Computed values

With PET-MAD-S 1.6 (machine-learned potential), we obtain for orthorhombic Ga2 Pt3 Zn1 Zr3 [Amm2] a volume of the conventional unit cell of 315.4 Å³ and a number of atoms in the cell of 18.
Calculations on tetragonal Co2 Sr1 Zr1 [P4/mmm] with HSE (remark: doubtful) yield a conventional cell volume (Z = 1) of 85.14 Å³.
With PET-OMat-S (machine-learned potential), we obtain for MnBiS2 [C2/m] a unit cell volume (Z = 2) of 167.4 Å³ and a volume per atom of 20.93 Å³.
With r²SCAN, we obtain for NaGd2Os5Si5 [P4/nmm] a unit cell volume of 907.9 Å³ and a number of formula units Z of 4.
With GGA-PBEsol, we obtain for tetragonal Ge1 Se1 Ti1 [P4/nmm] a volume of the conventional unit cell of 99.51 Å³ and a number of atoms in the cell of 6.
Calculations on Ba17Cr12SnS36 [P1] with HSE yield a unit cell volume (Z = 1) of 1565 Å³.
With PET-OMat-S (machine-learned potential), we obtain for IrRh2Pt12 [I4/m] a conventional cell volume of 459.8 Å³ and a number of atoms in the cell of 30.
With r²SCAN, we obtain for tetragonal Cu1 Ga2 Pt1 Sr1 [I-4m2] a unit cell volume (Z = 2) of 196.1 Å³.
With r²SCAN, we obtain for Ti2Nb3Co4CuGe4Si [I-4m2] a volume of the unit cell of 450.6 Å³ and a number of atoms in the cell of 30.
Calculations on hcp aluminum [P6_3/mmc] with EAM (force field) yield a volume of the conventional unit cell of 33.53 Å³ and a number of atoms in the cell of 2.
With PET-MAD-S 1.6 (machine-learned potential), we obtain for cubic Cu1 Rh1 Si1 Zn1 [F-43m] a volume of the conventional unit cell of 202.5 Å³, a number of formula units Z of 4 and a volume per atom of 12.66 Å³.
Calculations on tetragonal Cl2 In2 O5 Ra3 [I4/mmm] with r2SCAN+rVV10 yield a cell volume V (24 atoms) of 470.2 Å³.